DFT results

ScIr₃B₂ [P6/mmm, No. 191] by r²SCAN → unit cell volume (6 atoms) 77.16 Å³